DFT results

With r2SCAN+U, we obtain for Na₂TiCl₄ in Pbam an electrons per atom (filled shells, Ti 3d) of 2.6, a band centre from the valence band top (filled shells, Ti 3d) of -1.24 eV, an electrons per atom (filled shells, Cl 3p) of 5.7 and a band centre from the valence band top (filled shells, Cl 3p) of -4.22 eV.
With r2SCAN+rVV10, we obtain for BaAu2AsSe4 in I222 a field gradient Vzz (Ba) of -5.84 ×10²¹ V/m², a field gradient's asymmetry (Ba) of 0.90, a quadrupole coupling size (Ba) of 33.4 MHz, a highest NQR line (Ba) of 18.8 MHz, a field gradient Vzz (As) of -1.14 ×10²¹ V/m² and a field gradient's asymmetry (As) of 0.64.
With r2SCAN meta-GGA, we obtain for NaSrCrH6 in F-43m an energy above hull of 0.0 meV/atom, a cohesive energy of 2.65 eV/atom and a density of 2.66 g/cm³.
With r2SCAN+rVV10, we obtain for Fr₂PaCl₆ in P3̄m1 a field gradient Vzz (Fr) of -2.20 ×10²¹ V/m², a field gradient's asymmetry (Fr) of 0.00, a field gradient Vzz (Cl) of 2.76 ×10²¹ V/m², a field gradient's asymmetry (Cl) of 0.50, a quadrupole coupling size (Cl) of 5.45 MHz and a highest NQR line (Cl) of 2.84 MHz.